Simulation summary

K3In(AsO4)2 (space group C2/m, no. 12) was studied in r2SCAN, where its unit-cell volume (28 atoms) equals 427.6 Å³ and its volume per atom equals 15.27 Å³.
ZnS (space group P6_3mc, no. 186) was studied in PBEsol, where its conventional cell volume (28 atoms) equals 537.5 Å³ and its volume per atom equals 19.20 Å³.
Within PET-OMat-S (machine-learned potential), SnSiO4 (space group F-43m, no. 216) is found to have a unit cell volume of 545.9 Å³ and a number of formula units Z of 4.
Within r2SCAN, VAsO5 (space group C2, no. 5) is found to have a cell volume (28 atoms) of 413.0 Å³ and a volume per atom of 14.75 Å³.